Simulation summary

With GGA-PBEsol, we obtain for Sc2MgO4 (Fd-3m) a conventional cell volume of 665.4 Å³ and a number of atoms in the cell of 56.
Calculations on BaSiTeO6 (P-6c2, hexagonal) with r²SCAN yield a cell volume of 250.6 Å³ and a number of formula units Z of 2.
With PET-OMat-S (machine-learned potential), we obtain for Ni2CuAl4 (Amm2, orthorhombic) a unit cell volume (14 atoms) of 187.1 Å³.
Calculations on Na2CuPS4 (I-4, tetragonal) with PET-OMAD-S (machine-learned potential) yield a unit cell volume (Z = 2) of 326.7 Å³.
Calculations on PtF4 (Fdd2, orthorhombic) with r2SCAN+rVV10 yield a unit-cell volume (40 atoms) of 491.2 Å³ and a volume per atom of 12.28 Å³.
Calculations on Na2AgCuI4 (P-42m, tetragonal) with PET-MAD-S 1.6 (machine-learned potential) yield a volume of the conventional unit cell of 293.0 Å³, a number of atoms in the cell of 8 and a volume per atom of 36.62 Å³.
Calculations on Dy3AlC (Pm-3m) with r²SCAN yield a unit cell volume of 115.6 Å³ and a number of formula units Z of 1.
Calculations on CdAl2O4 (Cmcm, orthorhombic) with GGA-PBEsol yield a unit cell volume of 266.6 Å³, a number of atoms in the cell of 28 and a volume per atom of 9.523 Å³.